Computed values

crystal; space group; method; result
N5Sb3; Imm2, No. 44; PET-OMat-S (machine-learned potential); "volume of the conventional unit cell 223.4 Å³; number of atoms in the cell 16"
Cs3F7Mn; P4/mbm, No. 127; PBE+U; "unit cell volume 464.2 Å³; number of atoms in the cell 22"